Crystal	Symmetry	System	Method	Remark	Result
Be1 Cd4 S5	I-4m2	-	DFT-PBEsol	doubtful	orientationally averaged electronic relative permittivity εr,∞ 6.215; mean long-wavelength refractive index 2.493
Mg1 P1 S1 Se2	C2/m	-	r2SCAN+rVV10	-	46 component of the elastic stiffness tensor in Voigt notation -0.9 GPa
Ga5 Rh6 Y1	Cmmm	-	DFT (r2SCAN)	-	small-sphere absorption in water over the 400–700 nm range 13 μm²/μm³; small-sphere absorption in water over the 700–1350 nm range 5.7 μm²/μm³
Pd2 Zn1 Zr3	P4/mmm	-	DFT (r2SCAN)	-	imaginary dielectric function ε2 (interband only) at 0.5 eV 108; imaginary dielectric function ε2 (interband only) at 0.75 eV 65; imaginary dielectric function ε2 (interband only) at 1 eV 31; imaginary dielectric function ε2 (interband only) at 1.25 eV 28; imaginary dielectric function ε2 (interband only) at 1.5 eV 21; imaginary dielectric function ε2 (interband only) at 2 eV 15
Ir1 O6 Sr1 Te1	P-31c	-	DFT (r2SCAN)	-	Sr phonon band center 128 cm-1; Ir phonon band center 194 cm-1; Te phonon band center 243 cm-1; O phonon band center 454 cm-1
Ba1 Ga2 S2 Se2	Cccm	negative charge carriers (e⁻)	r2SCAN + spin-orbit coupling	-	largest ratio of power factor to scattering time at 600 K 9.5 ×10¹⁰ W/(m K² s); largest ratio of power factor to scattering time at 900 K 18 ×10¹⁰ W/(m K² s)
Co1 Hf1 Rb1 S3	P2_1/m	-	DFT (r2SCAN)	-	atomization energy per atom with SOC 4.80 eV per atom
Cl8 Cs1 In1 Pu2	P2/m	-	r2SCAN+rVV10	-	total magnetic moment per atom 0.00 μ_B/atom